DFT results

## MgScZrN₃ in Imm2
DFT-r2SCAN results
cell volume (Z = 2): 137.0 Å³

## MgCoGe₂N₄ in Cm
MACE-MPA-0 (machine-learned potential) results
volume of the unit cell (16 atoms): 206.9 Å³

## LuThBi in I4/mmm
r²SCAN+rVV10 results
cell volume V: 353.9 Å³
number of formula units Z: 4

## beta-NbPt₃
HSE06+D3 results
unit cell volume (Z = 4): 237.9 Å³

## NdAlO₃ in R-3c
DFT-r2SCAN results
remark: doubtful: the cell isn't fully relaxed
conventional cell volume (hexagonal axes, 30 atoms): 315.3 Å³

## Zr3PdNi3P4 in Pm
PET-OMat-S (machine-learned potential) results
unit cell volume (Z = 1): 169.5 Å³
volume per atom: 15.41 Å³

## ZnGa2Se4 in P-42m
WC results
cell volume: 164.6 Å³
number of formula units Z: 1

## TiIrPtAu in Pmmm
optB88-vdW results
unit cell volume: 62.60 Å³
number of atoms in the cell: 4
volume per atom: 15.65 Å³

## Zn₇S₄Se₃ in R3m
Stillinger-Weber (force field) results
unit cell volume (hexagonal axes): 887.5 Å³
number of formula units Z: 3

## KBICl₃ in P2₁
r²SCAN+rVV10 results
unit cell volume (Z = 2): 339.5 Å³
volume per atom: 28.29 Å³

## NaHTe in P4/nmm
DFT (LDA) results
unit-cell volume (Z = 2): 140.1 Å³

## In₃Ga₂P₅ in I-4m2
LAK results
conventional cell volume: 487.0 Å³
number of formula units Z: 2